Simulation summary

MgTiO3 (magnesium titanium trioxide) [Cmcm] by MACE-MPA-0 (machine-learned potential) → cell volume V (Z = 4) 198.4 Å³
TaFe4Hg [F-43m] by HISS → volume of the conventional unit cell (Z = 4) 350.2 Å³
Ga3Te2S [P-3m1] by PBEsol → cell volume V (Z = 1) 132.2 Å³
K2Ni3Se4O12 [C2/m] by PBE+U → unit cell volume 656.5 Å³, number of formula units Z 2